First-principles data

Crystal  Symmetry  Functional  Remark  Result
VTaO4  I41md  SCAN  -  magnetic moment 2.00 μB per formula unit
Ruddlesden-Popper Ba2ZrO4  I4/mmm  r²SCAN+rVV10  -  total magnetic moment per formula unit 0.00 μB
MnFeSe2F2  Pm  r²SCAN+rVV10  another spin order may be lower  magnetic moment 7.89 μB/formula unit
Fe4BSb2  I4/mcm  r²SCAN  the magnetic order is undecided  net moment 9.71 μB per formula unit